First-principles data

Mo₈O₂₁ in Pc; r²SCAN+U; volume of the unit cell: 830.0 Å³; number of atoms in the cell: 58
Au₂Ag₃ in C2/m; PET-OMAD-S (machine-learned potential); volume of the unit cell (10 atoms): 167.4 Å³
WAl2 in Cmcm; GGA-PBE; volume of the unit cell (Z = 4): 183.4 Å³
CsTaP2O8 in C2/m; SevenNet-l3i5 (machine-learned potential); volume of the unit cell (Z = 2): 427.5 Å³
Cu2PtRuO5 in P-1; r²SCAN; volume of the unit cell: 807.1 Å³; number of atoms in the cell: 72
TlSnSbBr6 in P312; r²SCAN; volume of the unit cell (9 atoms): 343.7 Å³
InSe in C2/m; vdW-DF2; volume of the unit cell (8 atoms): 259.8 Å³
Zr₃Si₃N₈ in C2; GGA-PBEsol; volume of the unit cell (Z = 2): 329.3 Å³; volume per atom: 11.76 Å³
V₄O₇ in P2₁/c; r²SCAN+U; volume of the unit cell (44 atoms): 474.3 Å³; volume per atom: 10.78 Å³
Li2Pb2S3 in R-3m; HSE06+D3; volume of the unit cell (hexagonal axes, 21 atoms): 438.1 Å³
Hg3NbF6 in P-31m; r²SCAN+rVV10; volume of the unit cell: 163.7 Å³; number of formula units Z: 1
ZrTaNb in P3m1; MACE-MPA-0 (machine-learned potential); volume of the unit cell: 59.27 Å³; number of formula units Z: 1